[DFT (PBEsol)] TiAu4 [C2/m]: unit cell volume (Z = 2) = 167.4 Å³
[r2SCAN meta-GGA] monoclinic RbBiO2 [C2/c, No. 15]: cell volume V = 342.1 Å³, number of atoms in the cell = 16
[DFT (PBE)] cubic K2TaAsO6 [Fm-3m, No. 225]: unit-cell volume = 470.7 Å³, number of atoms in the cell = 40
[r2SCAN+rVV10] hexagonal Li2Ba2SbAs [P-6m2, No. 187]: unit-cell volume = 175.7 Å³, number of atoms in the cell = 6
[DFT (PBEsol)] Ag2CuAl2 [I4/mmm]: volume of the conventional unit cell (Z = 2) = 148.4 Å³
[r2SCAN meta-GGA] orthorhombic Sc2AlSi2 [Immm, No. 71]: conventional cell volume (Z = 2) = 174.9 Å³
[r2SCAN meta-GGA] monoclinic Au2SnWO6 [C2, No. 5]: volume of the conventional unit cell = 320.4 Å³, number of formula units Z = 2
[PET-OMAD-S (machine-learned potential)] tetragonal Ag2AlGaTe4 [I-4, No. 82]: volume of the unit cell = 480.3 Å³, number of formula units Z = 2, volume per atom = 30.02 Å³
[DFT (PBE)] AlB2-type scandium diboride: conventional cell volume (Z = 1) = 30.16 Å³
[r2SCAN meta-GGA] orthorhombic Al2HfO5 [Cmcm, No. 63]: unit cell volume (32 atoms) = 353.3 Å³
[r2SCAN meta-GGA] orthorhombic potassium isocyanate (KOCN) [Ima2, No. 46]: cell volume (Z = 4) = 254.9 Å³
[r2SCAN meta-GGA] tetragonal Na4MoO5 [I4, No. 79]: unit cell volume (20 atoms) = 247.8 Å³